Compound & Space group & Method & Result \\
\hline
Mg$_{5}$AuIn & P4/mmm, #123 & r2SCAN & unit cell volume (7 atoms) 151.5 Å³; volume per atom 21.65 Å³ \\
Mg$_{15}$Tb$_{6}$Fe$_{8}$Ge & Fm-3m, #225 & PBE & conventional cell volume 2458 Å³; number of atoms in the cell 120 \\